| Formula | Space group | Theory | Remark | Bulk-to-shear modulus ratio | Longitudinal sound velocity v<sub>L</sub> [km s⁻¹] | Shear-wave speed c<sub>s</sub> [km s⁻¹] | Average speed of sound [km s⁻¹] | Debye temperature [K] | κ<sub>ph</sub>,min [W/m-K] |
|---|---|---|---|---|---|---|---|---|---|
| Cs<sub>3</sub>MnI<sub>5</sub> | #140 | r2SCAN+U+rVV10 | - | 1.70 | 2.18 | 1.25 | 1.39 | 115 | 0.20 |
| CaNi<sub>12</sub>B<sub>6</sub> | #166 | r2SCAN | metallic, and in good metals electrons carry most of the heat | 1.87 | 6.85 | 3.83 | 4.27 | 591 | 1.7 |
| CoGaV<sub>3</sub>Se<sub>8</sub> | #160 | r2SCAN | - | 1.60 | 4.43 | 2.59 | 2.87 | 312 | 0.71 |
| CaSc<sub>2</sub>Zn<sub>6</sub> | #191 | r2SCAN | metallic, and in good metals electrons carry most of the heat | 1.57 | 4.97 | 2.91 | 3.23 | 366 | 0.87 |